compound & symmetry & case & method & remark & result \\
\hline
C10H10Na2O8S2 & P21/c & - & hybrid DFT (HSE06) & - & calculated direct band gap 3.75 eV; calculated band gap in the presence of spin-orbit coupling 3.75 eV \\
Ba7AlBi2O2 & I4/mmm & - & DFT (PBEsol) & - & heat of formation -1.34 eV atom⁻¹ \\
Ca₂ZnAsP & Cmc2₁ & - & DFT (r2SCAN) & - & static dielectric constant κ 16.1 \\
TaNi₉In₂ & P4/mmm & - & DFT (r2SCAN) & - & plasma energy ħω_p 2.48 eV; square root of the mean-square Fermi velocity 2.24 ×10⁵ m/s; ρ0 × λ 23.3 ×10⁻¹⁶ Ω m²; ħω_p,min 2.06 eV; largest intraband plasma frequency 2.67 eV; ρλ along the most favorable axis 20.9 ×10⁻¹⁶ Ω m² \\
TiRu(110) (Pm3̄m) deposited on GeTe(112̄0) (R3m) & - & - & r²SCAN+rVV10 & this method failed a lab check: work of separation & interface separation energy 2.47 J/m^2 \\
Cu₃HfTa₃O₁₁ & C2/c & - & DFT (r2SCAN) & - & ρ 8.43 g/cc; energy relative to the most stable decomposition products 40 meV/atom; atomisation energy per atom 6.59 eV atom⁻¹ \\
LiSc(TeO₃)₂ & R3 & - & r²SCAN+D4 & - & calculated direct band gap 3.99 eV \\
Li₄Ta₃NbO₁₂ & R3 & W incorporated on the Nb sublattice & r²SCAN with HSE06 band edges & - & unpaired electron count at charge +1 0.00; unpaired electron count at charge 0 1; unpaired electron count at charge -1 2 \\